Computed values

Task: estimate the r²SCAN result for Au2CaF8 (space group P4/mcc, #124).
Answer: unit cell volume (22 atoms) 354.4 Å³

Q: What does HSE give for NiTa (space group P4/mmm, #123)?
A: The cell volume (Z = 1) is 28.00 Å³.